## MnPt2Al4 in R-3m
r2SCAN results
volume of the unit cell (hexagonal axes): 322.6 Å³
number of formula units Z: 3

## FeCo2Ga in P4/mmm
LDA results
conventional cell volume: 43.31 Å³
number of formula units Z: 1

## VCuSe2 in P63mc
HISS results
remark: doubtful: the run may have ended in a false, metastable or unconverged electronic or spin state
conventional cell volume: 140.8 Å³
number of formula units Z: 2

## Zn2PdO4 in P4122
r2SCAN results
cell volume (28 atoms): 306.3 Å³
volume per atom: 10.94 Å³

## Ga5ScN6 in P3m1
PET-OMAD-S+D3(BJ) (machine-learned potential) results
unit cell volume (12 atoms): 139.5 Å³

## LaTeSe2O in P4/nmm
HSE06 results
unit cell volume: 237.5 Å³
number of atoms in the cell: 10
volume per atom: 23.75 Å³

## Hg2GeF6 in R3m
r2SCAN+rVV10 results
cell volume V (hexagonal axes): 519.2 Å³
number of formula units Z: 3

## InGa3N2As2 in P3m1
r2SCAN results
unit-cell volume: 142.9 Å³
number of atoms in the cell: 8

## MgAl2Se3S in Cm
PBEsol results
cell volume: 334.7 Å³
number of formula units Z: 2
volume per atom: 23.91 Å³

## RhCuZn3 in Cmcm
r2SCAN results
volume of the conventional unit cell (Z = 4): 263.8 Å³

## Nb4SiC3 MAX phase
r2SCAN results
conventional cell volume (Z = 2): 201.3 Å³
volume per atom: 12.58 Å³

## L12 Pd3Pt in Pm-3m
PBE results
unit cell volume: 61.28 Å³
number of formula units Z: 1
volume per atom: 15.32 Å³

## Cu8TiSn3S12 in P1
HSE06 results
volume of the conventional unit cell: 480.2 Å³
number of formula units Z: 1

## rock-salt HfN in Fm-3m
PBEsol results
cell volume (8 atoms): 90.93 Å³
volume per atom: 11.37 Å³

## palladium selenite in P21/m
rVV10 results
cell volume V (10 atoms): 154.2 Å³
volume per atom: 15.42 Å³

## B2 RhHf
optB88-vdW results
unit cell volume (Z = 1): 34.93 Å³

## LiRhF4 in I41md
r2SCAN results
cell volume V (Z = 4): 262.8 Å³

## Zn2SSe in P-4m2
Stillinger-Weber (force field) results
volume of the unit cell: 85.91 Å³
number of formula units Z: 1

## CaTiP2O6 in P-1
r2SCAN+U results
unit-cell volume (Z = 8): 1017 Å³

## K2PuW3O12 in R-3m
r2SCAN results
conventional cell volume (hexagonal axes): 875.9 Å³
number of formula units Z: 3
volume per atom: 16.22 Å³

## SiGa in F-43m
LDA results
remark: doubtful
unit cell volume: 168.9 Å³
number of atoms in the cell: 8

## Pt2Si3 in P63/mmc
LAK results
unit cell volume: 160.9 Å³
number of atoms in the cell: 10

## ScB4N5 in I-4
PBEsol results
unit-cell volume (20 atoms): 142.4 Å³

## Pd8PtBi2 in Immm
r2SCAN results
conventional cell volume (22 atoms): 379.7 Å³

## Al10InGaN12 in C2/m
PBEsol results
cell volume (Z = 2): 420.9 Å³

## Ba2MnS4 in Pnma
r2SCAN+rVV10 results
volume of the unit cell (Z = 4): 716.2 Å³

## Ga5AlP4As2 in P3m1
PBEsol results
unit cell volume: 259.2 Å³
number of atoms in the cell: 12

## mercuric bromide in P-3m1
r2SCAN+D4 results
unit cell volume: 90.00 Å³
number of formula units Z: 1

## cobalt monoboride in Cmcm
PBE results
cell volume (Z = 4): 62.44 Å³

## Ge2Bi2Te3Se3 in Cm
rVV10 results
cell volume: 640.2 Å³
number of atoms in the cell: 20

## In2CrAlO6 in R3
PBEsol results
unit cell volume (hexagonal axes): 316.3 Å³
number of atoms in the cell: 30

## simple cubic Ge in Pm-3m
PW91 results
unit-cell volume (1 atom): 20.58 Å³